When La4As3S (space group Cmmm, orthorhombic) is calculated with r²SCAN+rVV10, the intraband plasma frequency is 3.35 eV, the Fermi-surface rms average of vF is 6.87 ×10⁵ m/s, the ρ0 × λ is 30.3 ×10⁻¹⁶ Ω m², the minimum plasma frequency is 3.33 eV, the ωp,max is 3.38 eV and the best-axis ρλ is 29.7 ×10⁻¹⁶ Ω m².